Simulation summary

Crystal	Symmetry	Method	Calculated energy gap [eV]
Ni4VZn	No. 12	r²SCAN	0.00
Al2MnSi	No. 194	OFR2	0.00